{"compound": "copper zinc oxide CuZn₅O₆", "space_group": "P3m1, no. 156", "method": "DFT (PBE)", "unit-cell volume [Å³]": 147.7, "number of formula units Z": 1}
{"compound": "LiGdCoH6", "space_group": "F-43m", "method": "DFT (r2SCAN)", "unit-cell volume (Z = 4) [Å³]": 299.9, "volume per atom [Å³]": 8.330}
{"compound": "strontium iron platinum oxide Sr₄FePtO₈", "space_group": "Cmmm, no. 65", "method": "r2SCAN+U", "unit-cell volume [Å³]": 383.9, "number of formula units Z": 2}
{"compound": "Br2 Cl2 In1 K3", "space_group": "Cmmm, no. 65", "method": "r2SCAN+rVV10", "unit-cell volume (16 atoms) [Å³]": 529.3}
{"compound": "TaIr₂ intermetallic", "space_group": "P1̄, no. 2", "method": "PET-OMat-S (machine-learned potential)", "unit-cell volume (Z = 2) [Å³]": 93.61}
{"compound": "Ba3CaTa2O9", "space_group": "P-3m1", "method": "DFT (r2SCAN)", "unit-cell volume [Å³]": 220.7, "number of formula units Z": 1}
{"compound": "gallium phosphide GaP", "method": "LAK", "unit-cell volume [Å³]": 168.1, "number of atoms in the cell": 8}
{"compound": "tantalum manganese phosphide TaMn₂P₂", "space_group": "I4/mmm, no. 139", "method": "DFT (r2SCAN)", "unit-cell volume (10 atoms) [Å³]": 124.0}
{"compound": "L12 HfRh₃", "method": "r2SCAN+rVV10", "unit-cell volume [Å³]": 59.44, "number of atoms in the cell": 4}
{"compound": "francium magnesium nickel fluoride FrMgNiF₆", "space_group": "Imma, no. 74", "method": "r2SCAN+U", "unit-cell volume [Å³]": 532.4, "number of formula units Z": 4}
{"compound": "La₃Th intermetallic", "space_group": "R3̄m, no. 166", "method": "DFT (r2SCAN)", "unit-cell volume (hexagonal axes, Z = 3) [Å³]": 423.8}
{"compound": "strontium bismuth tantalum oxide Sr₂BiTaO₆", "space_group": "Pmm2, no. 25", "method": "SevenNet-0 (machine-learned potential)", "unit-cell volume [Å³]": 174.6, "number of formula units Z": 1, "volume per atom [Å³]": 17.46}
{"compound": "lanthanum silver oxide LaAgO₂", "space_group": "R3̄m, no. 166", "method": "r2SCAN+D3(BJ)", "unit-cell volume (hexagonal axes, 12 atoms) [Å³]": 230.1}
{"compound": "HfGeO4", "space_group": "I41/a", "method": "DFT (r2SCAN)", "unit-cell volume [Å³]": 247.7, "number of atoms in the cell": 24}
{"compound": "YZrTi2P2", "space_group": "I4mm", "method": "DFT (PBEsol)", "unit-cell volume [Å³]": 204.9, "number of formula units Z": 2}
{"compound": "La₃Pt₂ intermetallic", "space_group": "R3̄m, no. 166", "method": "r2SCAN+rVV10", "unit-cell volume (hexagonal axes) [Å³]": 472.3, "number of formula units Z": 3, "volume per atom [Å³]": 31.49}
{"compound": "WVGe2Si2", "space_group": "Cm", "method": "DFT (PBEsol)", "unit-cell volume (12 atoms) [Å³]": 165.2, "volume per atom [Å³]": 13.77}
{"compound": "L12 Mn₃Ge", "method": "DFT (r2SCAN)", "unit-cell volume (Z = 1) [Å³]": 54.09}
{"compound": "Ca₂Ir₃Sn intermetallic", "space_group": "R3̄m, no. 166", "method": "DFT (r2SCAN)", "unit-cell volume (hexagonal axes) [Å³]": 344.5, "number of atoms in the cell": 18}
{"compound": "D03 Cu₃Sn", "method": "DFT (PBEsol)", "unit-cell volume (16 atoms) [Å³]": 222.9}
{"compound": "As1 Ba2 La2 Sb1", "space_group": "Cmcm, no. 63", "method": "DFT (r2SCAN)", "unit-cell volume [Å³]": 870.4, "number of formula units Z": 4}
{"compound": "Ni1 Sb1 Se1", "space_group": "Pmn2₁, no. 31", "method": "DFT (PBEsol)", "unit-cell volume [Å³]": 113.8, "number of atoms in the cell": 6}
{"compound": "Hg3 S2 Te1", "space_group": "R3m, no. 160", "method": "Stillinger-Weber (force field)", "unit-cell volume (hexagonal axes) [Å³]": 496.6, "number of atoms in the cell": 18, "volume per atom [Å³]": 27.59}
{"compound": "NbPt2", "space_group": "I4/mmm", "method": "DFT-LDA", "unit-cell volume (6 atoms) [Å³]": 93.88}